First-principles data

formula & theory & remark & result \\
\hline
amorphous silicon zirconium aluminum oxynitride (Zr/(Si+Zr+Al) = 0.16, Al/(Si+Zr+Al) = 0.05, N/(N+O) = 0.46) & r2SCAN with HSE06's shift & a learned potential made the glass & calculated Tauc optical gap 3.789 eV; n(633 nm) 1.870 \\
a-Ta$_{0.54}$Ti$_{0.28}$Si$_{0.18}$O$_{2.27}$ & r2SCAN with HSE06's shift & a learned potential made the glass & calculated Tauc optical gap 4.539 eV; n(633 nm) 2.037 \\
a-Si$_{0.72}$B$_{0.14}$Mg$_{0.14}$O$_{1.79}$ & r2SCAN with HSE06's shift & a learned potential made the glass & calculated Tauc optical gap 6.959 eV; n(633 nm) 1.499 \\
amorphous zirconium hafnium oxynitride (Hf/(Zr+Hf) = 0.33, N/(N+O) = 0.38) & r2SCAN with HSE06's shift & a learned potential made the glass & calculated Tauc optical gap 3.198 eV; n(633 nm) 2.468 \\
a-Si$_{0.28}$Te$_{0.72}$ & r2SCAN with HSE06's shift & a learned potential made the glass; this method failed a lab check: Tauc gap, between like materials & calculated Tauc optical gap 1.263 eV \\
a-Ga$_{0.5}$Ta$_{0.5}$O$_2$ & r2SCAN with HSE06's shift & a learned potential made the glass & calculated Tauc optical gap 4.827 eV; n(633 nm) 1.974 \\
a-Nb$_{0.41}$La$_{0.39}$Al$_{0.2}$O$_{1.91}$ & r2SCAN with HSE06's shift & a learned potential made the glass & calculated Tauc optical gap 4.66 eV; n(633 nm) 2.029 \\
amorphous aluminum hafnium silicon oxynitride (Hf/(Al+Hf+Si) = 0.17, Si/(Al+Hf+Si) = 0.07, N/(N+O) = 0.08) & r2SCAN with HSE06's shift & a learned potential made the glass & calculated Tauc optical gap 5.368 eV; n(633 nm) 1.801 \\
amorphous aluminum silicon oxynitride (Si/(Al+Si) = 0.29, N/(N+O) = 0.43) & r2SCAN with HSE06's shift & a learned potential made the glass & calculated Tauc optical gap 4.686 eV; n(633 nm) 1.841 \\
a-Al$_{0.62}$Hf$_{0.38}$O$_{1.69}$ & r2SCAN with HSE06's shift & a learned potential made the glass & calculated Tauc optical gap 5.815 eV; n(633 nm) 1.864 \\
amorphous In43Sn29Al28 oxide & r2SCAN with HSE06's shift & a learned potential made the glass & calculated Tauc optical gap 2.561 eV; n(633 nm) 1.991 \\
amorphous Si51Ge25Sr24 oxide & r2SCAN with HSE06's shift & a learned potential made the glass & calculated Tauc optical gap 5.410 eV; n(633 nm) 1.593 \\
a-Ge$_{0.44}$Si$_{0.22}$Se$_{0.34}$ & r2SCAN with HSE06's shift & a learned potential made the glass; this method failed a lab check: Tauc gap, between like materials & calculated Tauc optical gap 0.878 eV \\
a-Hf$_{0.53}$Ti$_{0.19}$Ta$_{0.18}$Zr$_{0.1}$O$_{2.09}$ & r2SCAN with HSE06's shift & a learned potential made the glass & calculated Tauc optical gap 4.545 eV; n(633 nm) 2.136 \\
a-La$_{0.54}$Al$_{0.23}$Sr$_{0.16}$Si$_{0.07}$O$_{1.455}$ & r2SCAN with HSE06's shift & a learned potential made the glass & calculated Tauc optical gap 5.376 eV; n(633 nm) 1.917 \\